Calculated properties

Task: estimate the r²SCAN+U+rVV10 result for monoclinic Al2 I8 Mn1 (C2/m).
Answer: Néel transition temperature 1.2 K, mean-field ordering temperature 1.8 K, Curie–Weiss temperature -2.1 K, bandwidth of spin-wave excitations 0.20 meV, maximum magnon propagation speed 0.17 km s⁻¹ and smallest spin wave velocity 0.07 km s⁻¹

Task: estimate the LDA result for a slab model of the (110) surface of Ca1 Mg1 P2 Sr1 (≈8-Å-thick layer with the outermost Ca substituted by Ba, indices in the ordered crystal's lattice basis).
Answer: CBM depth below vacuum 1.96 eV

Q: What does r²SCAN shifted to the HSE06 gap give for monoclinic In1 La1 S3 (P21/m)?
A: The calculated absorption onset relative to the band gap is 0.34 eV, the threshold energy for direct absorption of 10 per micrometer is 3.30 eV, the absorption coefficient at 589 nm from direct transitions is 0.00 per μm and the theoretical maximum power conversion efficiency of a 0.5 μm thick solar cell from direct absorption is 12.1 %.

Q: What does r²SCAN+rVV10 give for orthorhombic P3 Sc1 Sr3 (Pnma)?
A: The shear modulus G is 26.3 GPa, the Young's modulus is 66.5 GPa, the lateral contraction ratio ν is 0.26, the density ρ is 3.44 g/cm^3, the bulk modulus under hydrostatic loading is 45.8 GPa and the universal anisotropy index A^U is 0.24.

Task: estimate the r²SCAN result for the (110) surface of AlTa7N8 (Fm-3m) (ending in half a plane of Ta over 2 N).
Answer: mean of the two principal surface stresses (tension positive) 2.8 N/m

Task: estimate the PET-OMAD-S (machine-learned potential) result for trigonal ordered Ga0.75Al0.25Sb (P3m1).
Answer: average κ_L at 300 K 22.69 W/m-K, lattice thermal conductivity κ_⊥ (normal to c) at 300 K 24.02 W/m-K, lattice thermal conductivity in the c direction at 300 K 20.01 W/m-K and isotopically pure lattice thermal conductivity κ_pure at 300 K, averaged over x, y and z 23.06 W/m-K

Q: What does r²SCAN give for monoclinic Ga2 Ni1 Sr2 (C2/m)?
A: The small-sphere absorption in water over the 400–700 nm range is 28 μm²/μm³ and the small-sphere absorption in water over the 700–1350 nm range is 6.2 μm²/μm³.

Q: What does r²SCAN with spin–orbit coupling give for cubic Fe5 W1 (F-43m)?
A: The spin magnetisation is 1.81 T.

Q: What does r²SCAN with spin–orbit coupling give for Ruddlesden-Popper Sr3Mn2O7?
A: The MAE density is 0.037 MJ/m³ and the magnetocrystalline anisotropy energy is 0.017 meV per magnetic atom.

Q: What does r²SCAN give for tetragonal Ba1 Ca1 Sn3 (P42/mmc)?
A: The DOS(E_F) (with SOC) is 0.34 per eV per atom.

Task: estimate the r²SCAN result for tetragonal Ga6 Hf1 Mo1 (P4/mmm).
Answer: V/N 15.8 Å³/atom

Task: estimate the r²SCAN+rVV10 result for orthorhombic Y2(CO3)2(C2O4)·2H2O (Cmcm).
Answer: distance to the convex hull 4 meV atom⁻¹, cohesive energy E_c 5.72 eV per atom and density ρ 2.54 g/cm^3